Computed values

MgBi2O4 in C2/m by r²SCAN+D4 → conventional cell volume 207.0 Å³, number of formula units Z 2, volume per atom 14.79 Å³
Mn1 O3 Zn1 in Pnma, orthorhombic by PBE → volume of the conventional unit cell (20 atoms) 188.8 Å³
LaF3 (lanthanum fluoride) in Pnma, orthorhombic by PET-OMat-S (machine-learned potential) → volume of the conventional unit cell (16 atoms) 234.0 Å³
B1 lutetium nitride by RPBE → cell volume V 111.3 Å³, number of formula units Z 4